Crystal; Space group; Case; Theory; Remark; Result; experimental value
CaPdPtGe2; P4/nmm; -; DFT (r2SCAN); -; "spectral width of the indefinite-permittivity range 0.00 eV; average interband dielectric loss factor ε″ over the 800–2500 nm band 41"; -
Ba2Ca(HPO4)2(H2PO4)2; P21/c, monoclinic; -; hybrid DFT (HSE06); -; "calculated Eg^dir 7.42 eV; calculated Eg (with SOC) 7.42 eV"; -
RbMgCl3 (rubidium magnesium chloride); P63/mmc, hexagonal; -; r2SCAN+rVV10 shifted to the HSE06 gap; -; "E_onset (direct absorption, α = 1/μm) 6.86 eV; calculated onset energy in excess of the band gap Eg 0.42 eV; E_onset (direct absorption, α = 10/μm) 7.64 eV; optical absorption coefficient for vertical transitions at a wavelength of 589 nm 0.00 per μm; ideal solar cell efficiency η (thickness L = 0.5 μm, direct absorption) 0.0 %"; -
CsCl-type potassium hydride; -; biaxially strained by +2.4% in the (001) plane; DFT (PBEsol); -; "lowest q = 0 optical phonon frequency ν_opt (minus sign if imaginary) 367.5 cm⁻¹; relative permittivity εr (electronic contribution, averaged over directions) 3.194; static refractive index n(0) averaged over directions 1.787; Δn (ne − no) -0.008"; unstrained KH (Fm-3m): refractive index = 1.453 (at 589 nm, 298 K)
CoP2; Pa-3; -; DFT (PBEsol); -; mean atomic volume 13 Å^3/atom; -
C10H11N3O3; P-1, triclinic; -; r2SCAN+rVV10; -; energy separation between the two highest valence bands 0.01 eV; -
GdPd2Al3; P6/mmm; (30-31) surface; DFT (r2SCAN); -; surface energy σ 1.6 J/m²; -
ZnWN2; P63/mmc, hexagonal; biaxially strained by -2.25% in the (10-10) plane; SevenNet-l3i5 (machine-learned potential); -; "energy relative to the unstrained structure 7.151 meV atom⁻¹; average in-plane normal stress (+ tensile, − compressive) -11.44 GPa"; -
Al0.254Rh0.746; Fm-3m, cubic; configurationally random alloy; DFT (r2SCAN); -; mean atomic volume 14 Å^3/atom; -
Ti2VO5(OH); P21/c, monoclinic; -; r2SCAN+U; -; mean atomic volume 10 Å^3/atom; -
CaAuScSe3; P21/m, monoclinic; hole-type charge carriers; r2SCAN + spin-orbit coupling; The undoped crystal's own electrons and holes change the coefficient by 10 μV/K or more up to 10¹⁹ per cm³ at 300 K, up to 10²⁰ at 600 K and up to 10²⁰ at 900 K, and the second set's often at heavier doping and lower temperature too. Those values hang on the gap, and on giving electrons and holes the same relaxation time. r2SCAN usually makes a gap too narrow. HSE06 gives these bands a gap of 0.18 eV; "thermoelectric power at 900 K and a carrier density of 1e+18 cm⁻³ 4 μV/K; thermoelectric power at 900 K and a carrier density of 1e+19 cm⁻³ 10 μV/K; thermoelectric power at 900 K and a carrier density of 1e+20 cm⁻³ 56 μV/K; thermoelectric power at 900 K and a carrier density of 1e+21 cm⁻³ 26 μV/K"; -
PaTiI6; P-31m, trigonal; -; hybrid DFT (HSE06); -; calculated Eg^dir 2.12 eV; -
matlockite-type lanthanum oxychloride; -; evaluated at temperature T = 600 K; DFT (r2SCAN); -; "κ-weighted median phonon group velocity for transport along the least conductive direction 1.6 km/s; τ_median of heat carriers along the axis of smallest κ 4.6 ps"; -
La5Ni2Zn; I4/mcm, tetragonal; -; DFT (r2SCAN); -; "saturation magnetisation μ_0M_s 0.055 T; Fermi-level spin polarization -27 %"; -
largely disordered TiZr on amorphous HfO2 with 4.5 O/nm² between them; -; -; r2SCAN with HSE06 band edges; "a learned potential made the glass; doubtful"; Schottky barrier height for holes 4.523 eV; -
Ba2BiAlO6; Fm-3m, cubic; -; DFT (r2SCAN); -; "principal component of the electric field gradient at the barium site 0.00 ×10²¹ V/m²; principal component of the electric field gradient at the bismuth site 0.00 ×10²¹ V/m²; principal component of the electric field gradient at the aluminum site 0.00 ×10²¹ V/m²; principal component of the electric field gradient at the oxygen site 11.9 ×10²¹ V/m²; electric field gradient asymmetry η at the oxygen nucleus 0.00; O quadrupolar coupling constant CQ (absolute value) 7.39 MHz"; -